Simulation summary

PET-OMAD-S+D3(BJ) (machine-learned potential) run on ZnGa₂SnN₄ (#82) finished: volume of the conventional unit cell = 193.8 Å³, number of formula units Z = 2